When Cs3F3O3Te in R3 is calculated with r2SCAN meta-GGA, the ΔH_f is -2.14 eV/atom. We ran HSE06 hybrid DFT on the vacancy-nitrogen pair (V_Al–N_O) in θ-Al2O3 (remark: N_O–v_Al can rearrange into a lower defect; v_Al(-3) may not be converged) and found that its binding energy for E_F = E_v + E_g/2 (positive = bound) is -0.48 eV. We ran r2SCAN meta-GGA on Cd3S4Zn in P-43m and found that its electron Fröhlich coupling constant is 0.554, its conduction-band polaron binding energy is 21 meV, its polaron-renormalized electron effective mass is 0.18 m0, its Fröhlich electron-phonon coupling parameter for holes is 1.28, its E_b (hole polaron) is 49 meV and its hole effective mass including the polaron correction is 1.3 m0. When BeCN2 in I-4m2 (under 5 GPa pressure) is calculated with G0W0+BSE, the lowest direct exciton binding energy is 1.127 eV and the refractive index n at 589 nm with electron-hole interaction is 1.905. When BaCuF6 in P-1 is calculated with r2SCAN with spin–orbit coupling, the MCA constant is 0.16 MJ/m³ and the magnetocrystalline anisotropy energy is 0.11 meV per magnetic atom. When NNb2Zr in P4/nmm is calculated with r2SCAN meta-GGA, the spectral width of the hyperbolic regime is 0.00 eV and the avg. Im ε_inter for λ from 800 to 2500 nm is 51. We ran r2SCAN+rVV10 on BaGeS3 in P2_1/c and found that its ⟨V_Bader⟩(Ba) is 27.6 Å³, its ⟨V_Bader⟩(Ge) is 12.5 Å³ and its ⟨V_Bader⟩(S) is 30.8 Å³. We ran r2SCAN meta-GGA on PtAu3Ga2 in Cmc21 and found that its unscreened plasma frequency is 5.01 eV, its Fermi-surface rms average of v_F is 7.84 ×10⁵ m/s, its λ × ρ_0 is 16.3 ×10⁻¹⁶ Ω m², its minimum plasma frequency is 4.62 eV, its largest intraband plasma frequency is 5.38 eV and its ρλ product along the best axis is 14.6 ×10⁻¹⁶ Ω m². We ran r2SCAN with HSE06's shift on As29Ge27Te44 glass (remark: a learned potential made the glass) and found that its index of refraction at 1550 nm is 4.349. We ran r2SCAN meta-GGA on Ti5InGa2 in I4/mcm and found that its shortest Ti–Ga bond length is 2.63 Å and its shortest Ti–In bond length is 2.85 Å. We ran HSE06 with spin–orbit coupling on electron transport in chopinite Mg3O8P2 in P2_1/c and found that its 600 K Seebeck coefficient when doped to 1e+18 carriers per cubic centimeter is -486 μV/K, its 600 K Seebeck coefficient when doped to 1e+19 carriers per cubic centimeter is -290 μV/K and its 600 K Seebeck coefficient when doped to 1e+20 carriers per cubic centimeter is -119 μV/K. When Ca2Cu15Zn2 in R-3m is calculated with r2SCAN meta-GGA, the imaginary part of the interband dielectric function at 3 eV is 8.0 and the imaginary part of the interband dielectric function at 5 eV is 4.4.